HfWSi [Ima2] was studied in revTPSS, where its volume of the unit cell equals 192.1 Å³ and its number of atoms in the cell equals 12.

CaSnZnO3 [P4mm] was studied in rev-vdW-DF2, where its conventional cell volume equals 187.3 Å³, its number of atoms in the cell equals 12 and its volume per atom equals 15.61 Å³.

MgIr2Ga2 [P4/mbm] was studied in MACE-MPA-0 (machine-learned potential), where its conventional cell volume (Z = 2) equals 154.2 Å³.

Cu2O [Cmcm] was studied in r2SCAN meta-GGA, where its volume of the conventional unit cell (Z = 4) equals 156.8 Å³.

Within DFT (PBE), YSc2Al2N5 [R3m] is found to have a unit cell volume (hexagonal axes) of 327.8 Å³ and a number of atoms in the cell of 30.

CdIn2O4 [R3m] was studied in r2SCAN+D3(BJ), where its cell volume V (hexagonal axes, 168 atoms) equals 2314 Å³ and its volume per atom equals 13.77 Å³.

Within r2SCAN-L, HfZnBi [I4/mmm] is found to have a volume of the conventional unit cell (Z = 4) of 272.2 Å³ and a volume per atom of 22.68 Å³.

Within r2SCAN meta-GGA, NaInTe2 [I4/mcm] is found to have a unit cell volume of 508.2 Å³, a number of atoms in the cell of 16 and a volume per atom of 31.76 Å³.

In4PSb3 [Pmm2] was studied in DFT (PBEsol), where its volume of the unit cell equals 256.9 Å³, its number of formula units Z equals 1 and its volume per atom equals 32.11 Å³.

Within HSE06 hybrid DFT, mullite-type Bi2Fe4O9 is found to have a cell volume V of 410.4 Å³ and a number of formula units Z of 2.

LaRu2GeSi [I4mm] was studied in PET-OMat-S (machine-learned potential), where its unit cell volume equals 184.8 Å³ and its number of formula units Z equals 2.

LaCo [P2_1/m] was studied in DFT (PBEsol) (remark: doubtful: it relaxed to a cell whose proportions differ from the given one's by over 8%), where its unit cell volume equals 83.87 Å³ and its number of atoms in the cell equals 4.

Hf3VO8 [Amm2] was studied in DFT (PBE), where its conventional cell volume (24 atoms) equals 261.0 Å³ and its volume per atom equals 10.88 Å³.

PbSrTi2O6 [P4/mmm] was studied in r2SCAN meta-GGA, where its unit cell volume (Z = 1) equals 121.1 Å³ and its volume per atom equals 12.11 Å³.

Within AM05, BaSr2CaPt [P4/mmm] is found to have a volume of the conventional unit cell (Z = 1) of 207.9 Å³.

Sn4S2Se5Te [P3m1] was studied in optPBE-vdW, where its unit cell volume (12 atoms) equals 331.9 Å³ and its volume per atom equals 27.65 Å³.